Calculated properties

formula  symmetry  method  remark  net moment [μB per formula unit]
LaCoPtSi2  P4/nmm  HSE03  another spin order may be lower  0.78
monoclinic ClGaMnSe$_2$  P2/m, #10  DFT-LDA  not the ground state  4.59
BaFe2P4O14  C2/c  PBEsol+SOC  not the ground state  9.99
rhombohedral FeNi  R$\bar{3}$m, #166  GGA-PBEsol  -  3.07
monoclinic O$_5$SV  C2, #5  r²SCAN+U  the magnetic order is undecided  1.00
orthorhombic CoFe$_2$Pt  Pmmm, #47  GGA-PBEsol  another spin order may be lower  7.24
trigonal Np$_2$Rh$_9$Ta  P$\bar{3}$m1, #164  r²SCAN  another spin order may be lower  5.08
tetragonal Co$_4$Ga$_3$Mo  I4/mmm, #139  GGA-PBEsol  another spin order may be lower  3.12
trigonal AlBe$_2$NO$_2$  P$\bar{3}$m1, #164  r²SCAN  -  0.00
CaMnSnBr6  P-31c  r²SCAN+U+rVV10  -  0.00
cubic Cu$_5$Zr  F$\bar{4}$3m, #216  GGA-PBEsol  -  0.00
tetragonal Ba$_2$F$_2$Mn$_2$OSe$_2$  I4/mmm, #139  r²SCAN  -  0.00